| Compound | Space group | Functional | Result |
|---|---|---|---|
| orthorhombic lithium lead oxide Li$_{2}$PbO$_{2}$ | No. 43 | DFT (PBE) | conventional cell volume (Z = 8) 535.6 Å³ |
| rhombohedral Pt-Ru compound PtRu | No. 166 | r2SCAN meta-GGA | conventional cell volume (hexagonal axes) 86.26 Å³; number of formula units Z 3 |